DFT results

Y7Ni2S2 (Imm2); r2SCAN; electrons per atom (filled shells, Y 4d): 2.1; band centre from the Fermi level (filled shells, Y 4d): -1.77 eV; electrons per atom (filled shells, Ni 3d): 8.8; band centre from the Fermi level (filled shells, Ni 3d): -2.03 eV; electrons per atom (filled shells, S 3p): 4.7; band centre from the Fermi level (filled shells, S 3p): -4.91 eV
cubic LaY6Se8 (Fm-3m); r2SCAN+rVV10; electrons per atom (filled shells, La 5d): 2.1; electrons per atom (filled shells, La 4f): 0.2; band centre from the Fermi level (filled shells, La 4f): -2.98 eV; electrons per atom (filled shells, Y 4d): 2.1; electrons per atom (filled shells, Se 4p): 4.6; band centre from the Fermi level (filled shells, Se 4p): -4.65 eV
CoTaTe3 (P21/m); r2SCAN+rVV10; electrons per atom (filled shells, Te 5p): 4.3; band centre from the Fermi level (filled shells, Te 5p): -3.13 eV
monoclinic TaVTe3 (C2/m); r2SCAN+rVV10; electrons per atom (filled shells, Ta 5d): 4.2; band centre from the Fermi level (filled shells, Ta 5d): -2.42 eV; electrons per atom (filled shells, V 3d): 3.9; band centre from the Fermi level (filled shells, V 3d): -1.93 eV; electrons per atom (filled shells, Te 5s): 1.8; band centre from the Fermi level (filled shells, Te 5s): -11.67 eV
cubic HfTaCr4 (F-43m); r2SCAN; electrons per atom (filled shells, Hf 5d): 3.0; band centre from the Fermi level (filled shells, Hf 5d): -2.19 eV; electrons per atom (filled shells, Ta 5d): 3.9; band centre from the Fermi level (filled shells, Ta 5d): -2.16 eV; electrons per atom (filled shells, Cr 3d): 5.2; band centre from the Fermi level (filled shells, Cr 3d): -1.95 eV
tetragonal BaMg30NiO32 (P4/mmm); r2SCAN+U; electrons per atom (filled shells, Ba 5p): 5.6; band centre from the valence band top (filled shells, Ba 5p): -10.10 eV; electrons per atom (filled shells, Ni 3d): 8.2; band centre from the valence band top (filled shells, Ni 3d): -2.97 eV; electrons per atom (filled shells, O 2p): 5.5; band centre from the valence band top (filled shells, O 2p): -3.12 eV
Am5V2O12 (C2/m); r2SCAN+U; electrons per atom (filled shells, O 2p): 4.8; band centre from the Fermi level (filled shells, O 2p): -4.13 eV
cubic LaAlO3 (Pm-3m); r2SCAN; electrons per atom (filled shells, O 2p): 5.0; band centre from the valence band top (filled shells, O 2p): -2.21 eV